Computed values

| Crystal | Symmetry | Method | Result |
|---|---|---|---|
| trigonal Rb<sub>3</sub>SrCu<sub>2</sub>Cl<sub>9</sub> | P-3m1 | r2SCAN+rVV10 | electron mass (in the ab plane) 1.8 m_e; electron mass (along c) 13 m_e |
| rhombohedral BaPb<sub>2</sub>P<sub>2</sub> | R-3m | r2SCAN+rVV10 | electron mass (in the ab plane) 0.13 m_e; electron mass (along c) 0.75 m_e |
| triclinic SrInSe<sub>2</sub> | P1 | r2SCAN+rVV10 | electron mass (at 18° from a) 0.18 m_e; electron mass (at 17° from the normal to the ab plane) 0.34 m_e; electron mass (at 5° from b) 0.68 m_e |
| orthorhombic NaNb<sub>2</sub>O<sub>4</sub>(PO<sub>4</sub>) | P2<sub>1</sub>2<sub>1</sub>2<sub>1</sub> | r²SCAN | electron mass (along a) 0.86 m_e; electron mass (along b) 1.9 m_e |
| trigonal KLiUBr<sub>6</sub> | P-31c | r2SCAN+U | electron mass (in the ab plane) 19 m_e |
| orthorhombic AgNiCo<sub>2</sub>F<sub>8</sub> | Cmmm | r2SCAN+U | electron mass (along b) 1.0 m_e; electron mass (along a) 2.0 m_e |
| rhombohedral K4CeBi3S8 | R-3m, no. 166 | r2SCAN+rVV10 | electron mass (in the ab plane) 0.27 m_e; electron mass (along c) 2.6 m_e |
| orthorhombic Li<sub>2</sub>CuBr<sub>2</sub>Cl | Cmc2<sub>1</sub> | r²SCAN | electron mass (along c) 0.38 m_e; electron mass (along b) 0.41 m_e; electron mass (along a) 0.42 m_e |
| monoclinic C<sub>7</sub>H<sub>7</sub>BN<sub>2</sub>O | P2<sub>1</sub>/c | r2SCAN+rVV10 | electron mass (along b) 3.3 m_e; electron mass (at 22° from [101]) 15 m_e |
| triclinic V<sub>4</sub>O<sub>7</sub>F<sub>5</sub> | P1 | r2SCAN+U | electron mass (along [1−10]) 0.93 m_e; electron mass (at 3° from [110]) 2.1 m_e |
| NdDyS3 | Pnma | r²SCAN | electron mass (along b) 0.38 m_e; electron mass (along c) 0.39 m_e; electron mass (along a) 0.43 m_e |
| orthorhombic Na<sub>4</sub>(SeO<sub>4</sub>)<sub>2</sub>·3H<sub>2</sub>O | Fdd2 | r²SCAN | electron mass (along a) 0.55 m_e; electron mass (along c) 0.60 m_e; electron mass (along b) 0.61 m_e |
| rhombohedral MnIn<sub>5</sub>Br<sub>8</sub> | R3m | r2SCAN+U+rVV10 | electron mass (in the ab plane) 0.56 m_e; electron mass (along c) 1.2 m_e |
| monoclinic LiInP<sub>2</sub>O<sub>7</sub> | P2<sub>1</sub> | r²SCAN | electron mass (along b) 0.52 m_e; electron mass (at 4° from [10−1]) 0.55 m_e; electron mass (at 24° from the normal to the bc plane) 0.60 m_e |
| orthorhombic Cs<sub>2</sub>CeS<sub>3</sub> | Cmcm | r2SCAN+rVV10 | electron mass (along c) 27 m_e |
| NaCd2ScCl8 | P2/m | r2SCAN+rVV10 | electron mass (at 2° from [10−1]) 1.0 m_e; electron mass (at 6° from [101]) 1.4 m_e; electron mass (along b) 2.1 m_e |